DFT results

Task: estimate the GGA-PBEsol result for Sr$_{2}$ZnN$_{2}$ (I4/mmm, tetragonal) (+2.25% biaxial strain in the (001) plane).
Answer: strain perpendicular to the (001) plane -0.857 %

Q: What does a fit to the RPA's screening (on r2SCAN's bands) give for CsBiS2 (R-3m)?
A: The reciprocal screening length is 1.19 Å⁻¹.

When RuTe2 (pyrite type, Pa-3) is measured, the formation enthalpy is -179 kJ/mol, or -0.618 eV/atom (298 K).
Task: estimate the r2SCAN+rVV10 result for ruthenium ditelluride (P2$_{1}$/m, monoclinic).
Answer: E$_{f}$ -0.26 eV per atom

Q: What does r2SCAN meta-GGA give for MgThS$_{3}$ (Cmcm, orthorhombic)?
A: The effective mass of electrons is 1.08 m_0.

Task: estimate the r2SCAN meta-GGA result for NH$_{4}$Cl$_{3}$ (R3m, rhombohedral).
Answer: mean atomic volume 14.0 A^3/atom

Q: What does GGA-PBEsol give for CaPd2Ge2 (I4/mmm)?
A: The bulk modulus B$_{0}$ is 99 GPa.

Q: What does r2SCAN+rVV10 give for K$_{2}$Na$_{2}$BeP$_{2}$ (R$\bar{3}$m, rhombohedral)?
A: The ρ is 1.70 g/cm^3 and the E$_{coh}$ is 2.62 eV per atom.

Task: estimate the r2SCAN meta-GGA result for Li$_{8}$B$_{18}$O (P$\bar{3}$m1, trigonal).
Answer: mean atomic volume 9.0 A^3/atom

When BN (cubic, F-43m) is measured, the surface electron affinity is -0.3 eV.
Task: estimate the DFT-LDA result for a 2D slab of boron nitride (P$\bar{6}$m2, hexagonal) (3 layers).
Answer: surface electron affinity (EA) 1.76 eV

Q: What does r2SCAN+rVV10 give for CsTiOF3 (P-62m)?
A: The mean atomic volume is 16.5 A^3/atom.

Task: estimate the r2SCAN+D4 result for the beta-zirconium nitride bromide (0001) surface.
Answer: surface ionization energy 6.50 eV

Q: What does r2SCAN+rVV10 give for In$_{2}$ZrBr$_{6}$ (P2$_{1}$/c, monoclinic)?
A: The ρ is 4.63 g/cm^3, the E$_{hull}$ (compound itself excluded from the hull) is -36 meV atom⁻¹ and the E$_{coh}$ is 3.48 eV per atom.

Task: estimate the r2SCAN meta-GGA result for BaMg$_{2}$Al$_{2}$ (I4/mmm, tetragonal).
Answer: E$_{f}$ -0.17 eV per atom

Q: What does r2SCAN+U+rVV10 give for potassium tetrachloroferrate(III) (P$\bar{1}$, triclinic)?
A: The ρ is 2.32 g/cm^3 and the E$_{hull}$ (compound itself excluded from the hull) is 13 meV atom⁻¹.

Q: What does a constant relaxation time in r2SCAN with spin-orbit coupling give for Li$_{4}$CaBi$_{2}$ (R$\bar{3}$m, rhombohedral) (temperature: 600)?
A: The Seebeck coefficient α (no doping, 600 K) is -3 μV K⁻¹.

Q: What does HSE06@PBE give for the (10$\bar{1}$0) face of potassium hexafluoroplatinate(IV) (P$\bar{3}$m1, trigonal) (20.4 Å film)?
A: The calculated VBM–CBM gap is 4.60 eV.

Experiment gives PbTe (NaCl type (B1), Fm-3m) a formation enthalpy of -70.2 kJ/mol (298 K).
Q: What does r2SCAN+rVV10 give for lead telluride (P6$_{3}$/mmc, hexagonal)?
A: The E$_{f}$ is -0.45 eV per atom.

Task: estimate the r2SCAN with the coupling to phonons result for Ti$_{5}$ON$_{4}$ (R$\bar{3}$m, rhombohedral).
Answer: linear specific heat coefficient at the r2SCAN level 26.76 mJ/(mol K²)

Q: What does r2SCAN meta-GGA give for Pd2Tl2Pb13 (I4/m)?
A: The net magnetic moment μ is 0.00 μB/atom.

Q: What does a learned potential, quasi-harmonic to first order, on a structure that the potential relaxed and DFT didn't give for Ir$_{3}$Zn$_{2}$Ge (P$\bar{3}$m1, trigonal)?
A: The mean linear thermal expansivity at 300 K calculated with a machine-learned force field (MLFF) is 9.6 ppm/°C, the mean α$_{L}$ (ML potential, 300–1000 K) is 9.9 ppm/°C, the average Grüneisen parameter at 300 K from a machine-learning potential is 2.33, the thermal pressure coefficient αK_T at 300 K (MLIP) is 6.73 MPa/K, the linear thermal expansion coefficient along the a axis at 300 K from a machine-learning potential is 9.6 ppm/°C and the coefficient of thermal expansion in the b direction at 300 K calculated with a machine learning interatomic potential is 9.6 ppm/°C.

Q: What does r2SCAN+U give for lithium titanium silicate (P$\bar{1}$, triclinic) (no spin)?
A: The ρ is 2.96 g/cm^3.

Task: estimate the r2SCAN meta-GGA result for Mn$_{3}$Os$_{3}$Si$_{2}$P (P$\bar{6}$2m, hexagonal).
Answer: ρ 11.22 g/cm^3, E$_{hull}$ (compound itself excluded from the hull) 34 meV atom⁻¹, E$_{coh}$ 5.58 eV per atom and electronic density of states at the Fermi level N(E$_{F}$) 0.31 per eV per atom

Q: What does GGA-PBEsol give for rock salt zirconium nitride (-2% biaxial strain in the (001) plane)?
A: The in-plane ρλ product is 6.305 10⁻¹⁶ Ω m², the ρ$_{0}$ × λ (∥ c) is 6.652 10⁻¹⁶ Ω m², the total energy per atom referenced to zero strain is 20.47 meV atom⁻¹ and the avg. in-plane stress (+ = tension) is -14.85 GPa.

Q: What does r2SCAN+rVV10 give for Y3RuI3 (P21/m)?
A: The ρ is 5.63 g/cm^3, the E$_{hull}$ (compound itself excluded from the hull) is -10 meV atom⁻¹, the E$_{coh}$ is 4.58 eV per atom and the electronic density of states at the Fermi level N(E$_{F}$) is 0.27 per eV per atom.

Task: estimate the GGA-PBE result for KAuO (I4/mmm, tetragonal).
Answer: E$_{hull}$ (compound itself excluded from the hull) -70 meV atom⁻¹

Q: What does r2SCAN meta-GGA give for the (11-20) surface of GeSi4C (P3m1) (7.3 Å film) (remark: doubtful: it includes the strain energy of another functional's geometry)?
A: The surface formation energy is 1.30 J/m2.

Task: estimate the r2SCAN+rVV10, at 0 K, by one route result for NbOBrF (Imm2, orthorhombic).
Answer: spontaneous polarisation 25.0 μC/cm²

Task: estimate the MACE-MPA-0 (machine-learned potential) result for WCoGe$_{2}$Si$_{2}$ (P4/mmm, tetragonal).
Answer: VRH shear modulus G 90.39 GPa, Young's modulus (Voigt–Reuss–Hill average) 231.1 GPa, elastic stiffness constant C$_{11}$ 274.8 GPa, elastic stiffness constant C$_{12}$ 153.3 GPa, elastic stiffness constant C$_{13}$ 101.1 GPa and elastic stiffness constant C$_{33}$ 305.3 GPa

Q: What does r2SCAN meta-GGA give for BaBeAsH (P3m1, trigonal)?
A: The mean atomic volume is 18.5 A^3/atom.

Q: What does HSE06 hybrid DFT give for Mg$_{2}$SiS$_{4}$ (Pc, monoclinic)?
A: The calculated VBM–CBM gap is 4.27 eV.

Task: estimate the r2SCAN+rVV10 result for Pa3Rh3Sb4 (I-43d).
Answer: E$_{f}$ -0.94 eV per atom

Q: What does DFT-LDA give for Cd$_{2}$SnSe$_{3}$ (R3m, rhombohedral)?
A: The net magnetic moment μ is 0.00 μB/atom.